crystal  space group  system  theory  result
MnCoPdNi  Pmm2  +1.5% biaxial strain in the (100) plane  PBEsol  a 2.611 angstrom; b-axis lattice constant 3.613 angstrom; lattice constant c 5.281 angstrom; mass density 9.301 g/cc; average nearest-neighbor distance ⟨d$_{NN}$⟩ 2.486 angstrom; distance from nickel to the closest atom in its first coordination shell 2.506 angstrom
Ba3BiMnF5  R-3m  -  r2SCAN  mass density 5.63 g/cc; energy of cohesion 4.84 eV/atom
B32 InLi  -  -  r2SCAN  calculated energy band gap 0.00 eV
ScInN2  P-4m2  +2% biaxial strain in the (001) plane  LDA  calculated E$_g$^dir 2.054 eV